Crystal  Symmetry  Case  Theory  Result
SrPtZn2Si  I4mm  -  PET-OMAD-S (machine-learned potential)  minimum optical phonon frequency ω_min at the Γ point (imaginary modes negative) 88.43 1/cm
scandium dioxide  I4_1/amd  -  RPA@r2SCAN  energy relative to the C2/m phase 466.8 meV per atom
V4W3Rh  Pmmm  -  r²SCAN  density of states at the Fermi energy including spin-orbit interaction 0.63 per eV per atom; cohesive energy per atom with spin-orbit coupling (SOC) 5.99 eV per atom
Ca10CuAg  I4/mmm  +2.4% (110) biaxial strain  PBEsol  minimum optical phonon frequency ω_min at the Γ point (imaginary modes negative) 41.58 1/cm